Crystal, Symmetry, System, Functional, Result
RuIn₃, "P4₂/mnm, tetragonal", "(100) surface, outermost layer RuIn₂, subsurface RuIn₂, from the bulk band edges", DFT-r2SCAN, surface ionisation energy 4.29 eV
CuMnCrO4, Imma, "(011) surface, ending in Mn over Cu, from the bulk band edges", DFT-r2SCAN, surface ionisation energy 2.75 eV
RbMgCl₃, "P6₃/mmc, hexagonal", "(101̄0) surface, outermost layer Rb₂Cl₂, subsurface 2 Cl, from the bulk band edges", DFT-HSE06, surface ionisation energy 7.18 eV
CaPb₂Br₆, -, 2D sheet, rev-vdW-DF2, ionisation energy 7.17 eV
CaSe, "R3̄m, rhombohedral", (011̄2) surface, DFT-r2SCAN, surface ionisation energy 5.56 eV
BaAlF5, P212121, "(110) surface, ending in half a plane of F over F, from the bulk band edges", DFT-r2SCAN, surface ionisation energy 9.31 eV
ordered In₀.₁₂₅Ga₀.₈₇₅N, "Cm, monoclinic", "(001) surface, outermost layer Ga₂N, subsurface N, from the bulk band edges", DFT-HSE06, surface ionisation energy 6.45 eV
Ag₃TaTe₄, "P4̄3m, cubic", "(111) surface, outermost layer Ta, subsurface 4 Te, from the bulk band edges", r2SCAN+rVV10, surface ionisation energy 4.56 eV
Ca3Mn2Si3O12, I41/a, "(110) surface, ending in half a plane of O over 3 O, from the bulk band edges", r2SCAN+U, surface ionisation energy 5.81 eV
elpasolite Cs2NaBiF6, Fm-3m, "(100) surface, ending in half a plane of Cs2F2 over NaBiF4, from the bulk band edges", DFT-r2SCAN, surface ionisation energy 5.39 eV
CsInS2, C2/c, (001) surface, DFT-r2SCAN, surface ionisation energy 5.38 eV
cubic perovskite SrHfO₃, -, "(110) surface, outermost layer a half-occupied layer of O, subsurface SrHfO, from the bulk band edges", DFT-HSE06, surface ionisation energy 6.97 eV